DFT results

* Au6Y2Ca (space group P6/mmm, hexagonal): r2SCAN unscreened Drude ħω_p 4.86 eV, lowest unscreened intraband plasma energy over electric-field directions 3.78 eV, lowest plasmon energy 11.39 eV, localised surface plasmon Q factor (−ε1/ε2) for 633 nm light 0.76, opaque-surface solar absorptance α_sol 36 %, light transmittance τv of a 10 nm layer 45 %